Simulation summary

triclinic Nb2SiTe4 [No. 2] | r2SCAN+rVV10 | bulk modulus B: 41 GPa
cubic F6MgMnRb2 [No. 225], Ca-for-Mg substitution, 1 in 4 | r2SCAN+rVV10 | ΔE_sub: -0.54 eV
Pd2Au6Al [C2/m] | r²SCAN | shortest Pd–Al distance: 2.51 Å | shortest Au–Al distance: 2.70 Å | shortest Pd–Au distance: 2.80 Å
tetragonal CuRu2Ti3 [No. 123] | r²SCAN | average volume per atom: 14.4 A^3/atom